First-principles data

Q: What does DFT-PBEsol give for IrRuMoO6 (space group P3m1) (under biaxial strain of -1.2% in the (0001) plane)?
A: The εzz (z normal to the (0001) plane) is 1.183 %.

Q: What does r²SCAN+rVV10 give for TaZrTiSe6 (space group P3m1) (under biaxial strain of -3% in the (0001) plane)?
A: The εzz (z normal to the (0001) plane) is 1.570 %.

Task: estimate the DFT-HSE06 result for CaSnO3 (space group R-3) (-3% biaxial strain in the (0001) plane).
Answer: εzz (z normal to the (0001) plane) 2.675 %

Q: What does r²SCAN+D3(BJ) give for HfTe2 (hafnium ditelluride) (space group P63mc) (under biaxial strain of +0.8% in the (0001) plane)?
A: The εzz (z normal to the (0001) plane) is -0.429 %.